Formula	Symmetry	Method	Conventional cell volume (12 atoms) [Å³]
HfSnO4	Pnc2	SevenNet-0 (machine-learned potential)	149.0